Calculated properties

r2SCAN+U run on Li2CoF4 (C2/m) finished: atomic volume = 10 A^3/atom